crystal	symmetry	theory	bare plasma frequency ωpl [eV]	root-mean-square Fermi velocity [×10⁵ m/s]	ρ0λ product [×10⁻¹⁶ Ω m²]	minimum plasma energy ħω_p [eV]	largest intraband plasma frequency [eV]	ρλ along the most favorable axis [×10⁻¹⁶ Ω m²]
orthorhombic Ni6SnSb	Pmm2	r2SCAN	4.65	4.07	9.66	3.79	5.29	7.44
tetragonal Ti5Re4Rh	P4/mmm	r2SCAN	5.11	5.33	10.7	3.68	5.70	8.62